DFT results

r2SCAN+rVV10 predicts that orthorhombic CsCeMnTe3 [Cmcm, #63] has a volume of 38.2 Å³/atom.

GGA-PBEsol predicts that tetragonal FeMn5 [P4/mmm, #123] (remark: doubtful) has a volume of 10.5 Å³/atom.